Cu₂SnTe₄ [I4̄2m] was studied in r²SCAN+rVV10, where its wavelength (dip in reflectance) equals 580 nm and its reflectance (dip in reflectance) equals 20 %. Ca2Ni3AlP4 [P-4m2] was studied in DFT (r2SCAN), where its unscreened plasma energy of free electrons equals 3.14 eV, its least unscreened plasma energy over polarisations equals 1.98 eV, its lowest plasmon equals 17.82 eV, its sunlight absorbed by an opaque piece equals 53 %, its daylight through a 10 nm film equals 39 % and its width of hyperbolic range equals 0.00 eV. Ba₆PdSe₅ [C2/m] was studied in r²SCAN+rVV10 (remark: without LO-TO splitting), where its highest zone-center phonon equals 133 cm⁻¹. LuLi₆Se₈ [Fm3̄m] was studied in DFT-PBEsol, where its formation energy equals -0.6 eV per atom. Within G0W0+BSE, BaCaSnO₄ [Cmc2₁] is found to have a refractive index at 589 nm with excitons of 1.962. Sc₃AlTe₆ [Cmc2₁] was studied in r²SCAN+rVV10, where its hole mass (along a) equals 0.23 m_e, its hole mass (along c) equals 1.1 m_e and its hole mass (along b) equals 3.0 m_e. Within DFT (r2SCAN), Zr₇Ni₃ [P6₃mc] is found to have a states at the Fermi level per eV per atom of its element (Zr 4d) of 1.12 and a states at the Fermi level per eV per atom of its element (Ni 3d) of 0.32. Within DFT (r2SCAN), Na₂CuSiS₄ [I4̄] is found to have an other spins edge below the valence band top of 0.06 eV and an other spins edge above the conduction band bottom of 3.24 eV. Within DFT (r2SCAN), Sc3CBi [Cmmm] is found to have a net spin moment (with spin-orbit coupling) of 0.27 μB per formula unit. Within DFT (r2SCAN), Ti3Sn7O20 [Cmmm] is found to have a bulk modulus of 216 GPa. Within hybrid DFT (HSE06), praseodymium replacing zinc (Pr_{Zn}) in ZnSnSbAs [Cc] (remark: 4f levels left out) is found to have a transition level above valence band (+1/0) of 0.51 eV and a transition level below conduction band (+1/0) of 0.00 eV. Hf₂MoC₃ [P3̄m1] was studied in DFT (r2SCAN), where its mean Bader charge (Hf) equals 2.06 e, its mean Bader charge (Mo) equals 1.48 e and its mean Bader charge (C) equals -1.87 e. Within r²SCAN+D3(BJ)-ATM+SOC, L12 PtCu₃ is found to have a calculated band gap of 0.0 eV. In experiments on it, the band gap is 0 eV (ordered L1_2, metallic, no gap). GaSb₄P₂As₃ [R3m] was studied in PET-OMat-S (machine-learned potential), where its volume equals 33 Å³ per atom. Within PBEsol+SOC, hcp hafnium is found to have a phonon-limited resistivity at 300 K of 34 μΩ cm. As measured, it has a resistivity of 29.4 μΩ cm (273 K, printed as conductivity). Within r²SCAN+rVV10 with HSE06 band edges, the Fm3̄m SrSe(100)/Fdd2 PtF₄(010) heterojunction is found to have a valence offset (film less substrate) of 0.611 eV and a conduction offset (film less substrate) of 0.249 eV. GaAl₇O₁₂ [R3̄] was studied in DFT (r2SCAN), where its volume equals 9 Å³ per atom. Within r²SCAN+rVV10, NaLaTeS [R3̄m] is found to have an energy above hull of 26 meV/atom, a cohesive energy of 4.60 eV/atom, a density of 4.44 g/cm³ and a formation energy with spin-orbit coupling of -1.862 eV/atom. Within rev-vdW-DF2, C2HgN2S2 [C2/m] is found to have a hole mass (harmonic mean over directions) of 1.073 m_e. Tl₃UPu₂Te₆ [C2/m] was studied in r²SCAN+rVV10, where its sizes of spin moments (with spin-orbit coupling, U) equals 2.53 μB and its sizes of spin moments (with spin-orbit coupling, Pu) equals 4.85 μB. Within r²SCAN+rVV10, BaAg₂Bi₂ [P4/nmm] is found to have a states at the Fermi level of 0.31 per eV per atom. the I4₁/a CaWO₄(101)/P6₃mc GaN(101̄0) heterojunction was studied in r²SCAN+rVV10 with HSE06 band edges, where its valence offset (film less substrate) equals -2.02 eV and its conduction offset (film less substrate) equals 0.366 eV. Within DFT-PBEsol, CuInSnSe₄ [I4̄] (remark: doubtful: two programs disagree under PBEsol) is found to have a mean lattice thermal conductivity at 300 K of 3.300 W/(m K), a lattice thermal conductivity across the c axis at 300 K of 2.849 W/(m K) and a mean lattice thermal conductivity at 300 K with a single isotope of each element of 3.347 W/(m K). Hole transport in OsPS [P2₁/c] was studied in r²SCAN+SOC (remark: The undoped crystal's own electrons and holes change the coefficient by 10 μV/K or more up to 10¹⁹ per cm³ at 900 K, and the second set's often at heavier doping and lower temperature too. Those values hang on the gap, and on giving electrons and holes the same relaxation time. r2SCAN usually makes a gap too narrow. HSE06 gives these bands a gap of 1.56 eV), where its Seebeck coefficient at 300 K (doping 1e+18 per cm³) equals 641 μV/K, its Seebeck coefficient at 300 K (doping 1e+19 per cm³) equals 447 μV/K, its Seebeck coefficient at 300 K (doping 1e+20 per cm³) equals 279 μV/K and its Seebeck coefficient at 300 K (doping 1e+21 per cm³) equals 129 μV/K. Within DFT (r2SCAN), TiPdCuAl [F-43m] is found to have a volume of 14 Å³ per atom. Within DFT (r2SCAN), Sc5Ir4Ga [P4/mmm] is found to have an electrons per atom (filled shells, Sc 3d) of 1.9, a band centre from the Fermi level (filled shells, Sc 3d) of -2.99 eV, an electrons per atom (filled shells, Ir 5d) of 8.1, a band centre from the Fermi level (filled shells, Ir 5d) of -3.25 eV, an electrons per atom (filled shells, Ga 4s) of 1.2 and a band centre from the Fermi level (filled shells, Ga 4s) of -6.86 eV. Within DFT (r2SCAN), the (100) surface of δ-NiIn [Pm-3m] (ending in half a plane of In over Ni) is found to have a surface energy of 1.6 J/m². Within r²SCAN+rVV10 with HSE06 band edges, antisite copper on the aluminum sublattice (Cu_{Al}) in CuHg₂AlTe₄ [Pmn2₁] is found to have a transition level above valence band (0/-1) of 0.10 eV, a transition level below conduction band (0/-1) of 0.92 eV, a transition level above valence band (-1/-2) of 0.34 eV and a transition level below conduction band (-1/-2) of 0.67 eV. RbLiYCl5 [C2/c] was studied in r²SCAN+rVV10, where its mean Bader charge (Rb) equals 0.88 e, its mean Bader charge (Li) equals 0.91 e, its mean Bader charge (Y) equals 2.19 e and its mean Bader charge (Cl) equals -0.80 e. Rb5AuH4 [C2/m] was studied in r²SCAN+rVV10, where its electrons per atom (filled shells, Rb 4p) equals 6.0, its band centre from the valence band top (filled shells, Rb 4p) equals -10.50 eV, its electrons per atom (filled shells, Au 5d) equals 10, its band centre from the valence band top (filled shells, Au 5d) equals -1.95 eV, its electrons per atom (filled shells, H 1s) equals 1.6 and its band centre from the valence band top (filled shells, H 1s) equals -0.38 eV. Antisite bismuth on the vanadium sublattice (Bi_{V}) in tetragonal zircon bismuth orthovanadate was studied in hybrid DFT (HSE06) (remark: further charges may be stable), where its transition level above valence band (0/-2) equals 1.92 eV and its transition level below conduction band (0/-2) equals 1.82 eV. ScAg₈Zn₂ [C2/m] was studied in DFT (r2SCAN), where its resistivity times mean free path along worst axis equals 19.3 ×10⁻¹⁶ Ω m².